Calculated properties

## H-type lanthanum disilicate [P1̄], N_O defect, Wyckoff position 2i (0.3, 0.9, 0.98), at the chemical potential limit that most favours the defect
r²SCAN with HSE06 band edges results
formation energy with Fermi level at valence band top (charge +3): -2.68 eV
formation energy with Fermi level at valence band top (charge +2): -1.49 eV
formation energy with Fermi level at valence band top (charge 0): 1.99 eV
formation energy with Fermi level at valence band top (charge -1): 4.18 eV